## tetragonal AuIn₃P₂Te₂ (P4̄m2)
N12 results
Hill-averaged shear modulus GH: 22.65 GPa
modulus of elasticity (Hill average): 59.98 GPa
single-crystal elastic constant C11: 89.83 GPa
single-crystal elastic constant C12: 32.73 GPa
single-crystal elastic constant C13: 47.06 GPa
single-crystal elastic constant C33: 78.22 GPa

## Zn3SeTe2 (I-4m2)
Stillinger-Weber (force field) results
Hill-averaged shear modulus GH: 27.21 GPa
modulus of elasticity (Hill average): 71.84 GPa
single-crystal elastic constant C11: 108.8 GPa
single-crystal elastic constant C12: 42.88 GPa
single-crystal elastic constant C13: 51.55 GPa
single-crystal elastic constant C33: 90.73 GPa

## monoclinic ordered Ca₂ZnSb₀.₅As₀.₅Bi (Cm)
PET-OMAD-S (machine-learned potential) results
Hill-averaged shear modulus GH: 25.42 GPa
modulus of elasticity (Hill average): 62.98 GPa
Poisson's ratio νH in the Hill approximation: 0.239
polycrystalline P-wave velocity: 3.623 km s⁻¹
isotropic aggregate VS: 2.122 km s⁻¹
ΘD (elastic): 234.5 K

## monoclinic AgGa₂S₃Br (Cm), same cell size and shape as AgGa₂S₃I
PBEsol results
Hill-averaged shear modulus GH: 16.31 GPa
modulus of elasticity (Hill average): 41.80 GPa
Poisson's ratio νH in the Hill approximation: 0.281
polycrystalline P-wave velocity: 3.585 km s⁻¹
isotropic aggregate VS: 1.978 km s⁻¹

## TaTiSi2 (Pmn21)
PET-MAD-S 1.6 (machine-learned potential) results
Hill-averaged shear modulus GH: 106.6 GPa
modulus of elasticity (Hill average): 263.9 GPa
Poisson's ratio νH in the Hill approximation: 0.238
polycrystalline P-wave velocity: 6.227 km s⁻¹
isotropic aggregate VS: 3.651 km s⁻¹
ΘD (elastic): 490.9 K

## KNa2YCl6 (R3)
PBEsol results
Hill-averaged shear modulus GH: 7.14 GPa
modulus of elasticity (Hill average): 19.08 GPa
single-crystal elastic constant C11: 29.48 GPa
single-crystal elastic constant C12: 17.02 GPa
single-crystal elastic constant C13: 14.22 GPa

## monoclinic IrAu₅ (C2/m)
PET-OMat-S (machine-learned potential) results
Hill-averaged shear modulus GH: 22.78 GPa
modulus of elasticity (Hill average): 65.16 GPa
Poisson's ratio νH in the Hill approximation: 0.430
polycrystalline P-wave velocity: 3.148 km s⁻¹
isotropic aggregate VS: 1.100 km s⁻¹
ΘD (elastic): 143.9 K

## monoclinic CoSn (C2/m)
MACE-MPA-0 (machine-learned potential) results
Hill-averaged shear modulus GH: 62.89 GPa
modulus of elasticity (Hill average): 163.1 GPa
Poisson's ratio νH in the Hill approximation: 0.296
polycrystalline P-wave velocity: 4.910 km s⁻¹
isotropic aggregate VS: 2.642 km s⁻¹
ΘD (elastic): 345.8 K

## hexagonal Lu₆PdIn₂ (P6̄2m)
PET-OMat-S (machine-learned potential) results
Hill-averaged shear modulus GH: 24.94 GPa
modulus of elasticity (Hill average): 65.09 GPa
single-crystal elastic constant C11: 89.28 GPa
single-crystal elastic constant C12: 46.22 GPa
single-crystal elastic constant C13: 40.31 GPa
single-crystal elastic constant C33: 72.25 GPa

## tetragonal MgTiAgIn (P4mm)
PET-OMat-S (machine-learned potential) results
Hill-averaged shear modulus GH: 35.67 GPa
modulus of elasticity (Hill average): 91.59 GPa
single-crystal elastic constant C11: 107.0 GPa
single-crystal elastic constant C12: 47.88 GPa
single-crystal elastic constant C13: 56.80 GPa
single-crystal elastic constant C33: 98.90 GPa

## monoclinic YTaN₂O (P2₁/c)
MACE-MPA-0 (machine-learned potential) results
Hill-averaged shear modulus GH: 77.19 GPa
modulus of elasticity (Hill average): 202.5 GPa
Poisson's ratio νH in the Hill approximation: 0.312
polycrystalline P-wave velocity: 5.894 km s⁻¹
isotropic aggregate VS: 3.084 km s⁻¹
ΘD (elastic): 438.6 K

## monoclinic NiV₂Te₄ (C2/m)
MACE-MPA-0 (machine-learned potential) results
Hill-averaged shear modulus GH: 28.33 GPa
modulus of elasticity (Hill average): 72.64 GPa
Poisson's ratio νH in the Hill approximation: 0.282
polycrystalline P-wave velocity: 3.614 km s⁻¹
isotropic aggregate VS: 1.991 km s⁻¹
ΘD (elastic): 234.8 K

## AlN (F-43m)
PBEsol results
Hill-averaged shear modulus GH: 119.5 GPa
modulus of elasticity (Hill average): 299.5 GPa
single-crystal elastic constant C11: 287.9 GPa
single-crystal elastic constant C12: 158.9 GPa
single-crystal elastic constant C44: 180.5 GPa
Poisson's ratio νH in the Hill approximation: 0.253
experiment: AlN (P63mc): shear modulus = 128 GPa (isotropic average), Young's modulus = 310 GPa (ceramic, 99.8% pure); AlN (wurtzite, P63mc): Poisson's ratio = 0.23 (ceramic)

## tetragonal NaPoSeS (I4̄m2), superlattice period 1 + 1
PET-MAD-S 1.6 (machine-learned potential) results
Hill-averaged shear modulus GH: 22.18 GPa
modulus of elasticity (Hill average): 57.11 GPa
highest Gamma-point phonon wavenumber of the calculated cell: 244.5 cm^-1
Poisson's ratio νH in the Hill approximation: 0.288
polycrystalline P-wave velocity: 3.651 km s⁻¹
isotropic aggregate VS: 1.993 km s⁻¹

## monoclinic ordered LiBa₀.₅Sr₀.₅P (C2/m)
SevenNet-0 (machine-learned potential) results
Hill-averaged shear modulus GH: 21.84 GPa
modulus of elasticity (Hill average): 56.72 GPa
single-crystal elastic constant C11: 86.87 GPa
single-crystal elastic constant C12: 29.91 GPa
single-crystal elastic constant C13: 34.30 GPa
single-crystal elastic constant C33: 57.53 GPa

## Sc4Pb5Ge3 (Cm)
PET-MAD-S 1.6 (machine-learned potential) results
Hill-averaged shear modulus GH: 26.77 GPa
modulus of elasticity (Hill average): 70.46 GPa
highest Gamma-point phonon wavenumber of the calculated cell: 220.2 cm^-1
ΔE_mix vs. Cmcm ScGe₂ and Cmcm ScPb₂: 93.89 meV/atom
Poisson's ratio νH in the Hill approximation: 0.316
polycrystalline P-wave velocity: 3.419 km s⁻¹

## monoclinic AuPS₂ (Pm)
PET-MAD-S 1.6+D3(BJ) (machine-learned potential) results
Hill-averaged shear modulus GH: 14.20 GPa
modulus of elasticity (Hill average): 36.28 GPa
Poisson's ratio νH in the Hill approximation: 0.278

## hexagonal CoGaO₃ (P6₃/mmc)
MACE-MPA-0 (machine-learned potential) results
Hill-averaged shear modulus GH: 33.90 GPa
modulus of elasticity (Hill average): 94.60 GPa
single-crystal elastic constant C11: 199.6 GPa
single-crystal elastic constant C12: 176.4 GPa
single-crystal elastic constant C13: 92.54 GPa
single-crystal elastic constant C33: 238.4 GPa

## rhombohedral GaAl₂BN₄ (R3m)
PET-OMat-S (machine-learned potential) results
Hill-averaged shear modulus GH: 88.18 GPa
modulus of elasticity (Hill average): 231.7 GPa
single-crystal elastic constant C11: 300.8 GPa
single-crystal elastic constant C12: 196.6 GPa
single-crystal elastic constant C13: 91.78 GPa
single-crystal elastic constant C33: 513.5 GPa

## LaEr2Tl (P4/mmm)
MACE-MPA-0 (machine-learned potential) results
Hill-averaged shear modulus GH: 22.64 GPa
modulus of elasticity (Hill average): 58.78 GPa
single-crystal elastic constant C11: 79.51 GPa
single-crystal elastic constant C12: 26.08 GPa
single-crystal elastic constant C13: 40.88 GPa
single-crystal elastic constant C33: 61.79 GPa